Computed values

Within DFT-HSE06, BAlAs2 in No. 156 is found to have a unit-cell volume (Z = 3) of 216.6 Å³.

claudetite I (diarsenic trioxide) was studied in MACE-MPA-0+D3(BJ) (machine-learned potential), where its unit cell volume (20 atoms) equals 330.9 Å³.

ordered In0.25Ga0.5Al0.25As in No. 8 was studied in PET-MAD-S 1.6 (machine-learned potential), where its unit cell volume (16 atoms) equals 387.5 Å³ and its volume per atom equals 24.22 Å³.

Within DFT-PBEsol, NaCP in No. 9 is found to have a unit cell volume (12 atoms) of 250.9 Å³ and a volume per atom of 20.91 Å³.

Within DFT-r2SCAN, Hf11Al3B16 in No. 164 is found to have a unit cell volume (30 atoms) of 357.0 Å³ and a volume per atom of 11.90 Å³.

Within RPBE, FePtNi2 in P3m1 is found to have a volume of the unit cell of 52.02 Å³ and a number of formula units Z of 1.

Within r2SCAN+U+rVV10, Cu2SiC2O2F6 in No. 147 is found to have a unit cell volume (Z = 1) of 220.6 Å³.

Within DFT-PBEsol, InCuO in No. 12 is found to have a volume of the unit cell (Z = 8) of 393.5 Å³.

Within DFT (LDA), Sb4Se3STe2 in No. 6 is found to have a cell volume V of 274.6 Å³ and a number of formula units Z of 1.

ordered Si0.5Ge0.5 in No. 160 was studied in Tersoff (force field), where its unit cell volume (hexagonal axes) equals 510.5 Å³ and its number of atoms in the cell equals 24.

AgCu in No. 156 was studied in DFT-PBEsol, where its cell volume V equals 57.07 Å³ and its number of formula units Z equals 2.

Within PBEsol+D3(BJ), Cd3In in No. 71 is found to have a unit cell volume of 168.9 Å³ and a number of formula units Z of 2.

Within DFT-r2SCAN, SrAuScSe3 in Cmcm is found to have a unit-cell volume (Z = 4) of 576.7 Å³.

YMn2Ge2 in I4/mmm was studied in DFT-r2SCAN, where its conventional cell volume equals 181.1 Å³ and its number of formula units Z equals 2.

CuCl in Pa-3 was studied in DFT-r2SCAN, where its unit cell volume (16 atoms) equals 276.3 Å³ and its volume per atom equals 17.27 Å³.

Nb3Ga2 in No. 127 was studied in DFT-HSE06, where its cell volume equals 166.2 Å³ and its number of formula units Z equals 2.